Computed values

[DFT (r2SCAN)] monoclinic MnScF6 [C2/m, monoclinic]: cell volume = 597.8 Å³, number of formula units Z = 4, volume per atom = 18.68 Å³
[DFT (r2SCAN)] orthorhombic Au4InSn3 [Pmm2, orthorhombic]: cell volume (8 atoms) = 181.4 Å³, volume per atom = 22.68 Å³
[DFT (r2SCAN)] tetragonal BaGa [I4/mmm, tetragonal]: cell volume (16 atoms) = 513.6 Å³, volume per atom = 32.10 Å³
[r2SCAN+D3] MgNi3C [Pm-3m]: cell volume = 53.40 Å³, number of formula units Z = 1
[DFT (PBEsol)] hexagonal LuCd2 [P6/mmm, hexagonal]: cell volume (Z = 1) = 67.00 Å³, volume per atom = 22.33 Å³
[OFR2] L12 Cu3Al: cell volume = 47.87 Å³, number of formula units Z = 1
[r2SCAN+rVV10] monoclinic GdSb8(BF3)2(BF4)5F38 [Cm, monoclinic]: cell volume (Z = 2) = 2174 Å³
[DFT (PBEsol)] triclinic Li2H6SeSO10 [P1, triclinic] (remark: doubtful): cell volume (Z = 1) = 197.2 Å³, volume per atom = 9.858 Å³
[rVV10] hcp Ar [P63/mmc] (remark: doubtful: two programs disagree under rVV10): cell volume = 69.33 Å³, number of atoms in the cell = 2, volume per atom = 34.67 Å³
[PET-MAD-S 1.6 (machine-learned potential)] trigonal TiNb2MoN4 [P3m1, trigonal]: cell volume (8 atoms) = 83.01 Å³
[DFT (PBEsol)] rhombohedral BaVF6 [R-3m, rhombohedral]: cell volume (hexagonal axes) = 335.4 Å³, number of atoms in the cell = 24
[MACE-MPA-0 (machine-learned potential)] Li3TbBi2 [P-3m1]: cell volume = 136.3 Å³, number of atoms in the cell = 6
[PBE+U] Cs3Mn2VO8 [P-3m1]: cell volume (14 atoms) = 249.3 Å³
[MACE-MPA-0 (machine-learned potential)] FeCo3 [Pm-3m]: cell volume = 45.23 Å³, number of formula units Z = 1, volume per atom = 11.31 Å³
[DFT (r2SCAN)] monoclinic Ba3P14 [P21/c, monoclinic]: cell volume (34 atoms) = 882.0 Å³
[SevenNet-l3i5 (machine-learned potential)] hexagonal Sc4CdSnC2 [P-6m2, hexagonal]: cell volume (8 atoms) = 148.2 Å³, volume per atom = 18.53 Å³
[r2SCAN+rVV10] TlBiTe2 [Fd-3m]: cell volume (64 atoms) = 2205 Å³
[r2SCAN+rVV10] rhombohedral Cs4Y3UTe8 [R-3m, rhombohedral]: cell volume (hexagonal axes) = 1897 Å³, number of atoms in the cell = 48
[PET-OMat-S (machine-learned potential)] trigonal NbZr3Ti2N6 [P-3m1, trigonal]: cell volume = 133.4 Å³, number of atoms in the cell = 12, volume per atom = 11.12 Å³
[LAK] YAl2 [Fd-3m]: cell volume (Z = 8) = 491.5 Å³
[DFT (r2SCAN)] Zr2Co2In [P4/mbm]: cell volume = 174.4 Å³, number of atoms in the cell = 10, volume per atom = 17.44 Å³
[DFT (PBEsol)] WBC [P-6m2]: cell volume = 26.91 Å³, number of formula units Z = 1
[hybrid DFT (HSE06)] rhombohedral Mo2O3 [R-3c, rhombohedral]: cell volume (hexagonal axes, 30 atoms) = 321.9 Å³
[DFT (PBEsol)] cubic In8AsO8 [Fm-3m, cubic]: cell volume (68 atoms) = 1166 Å³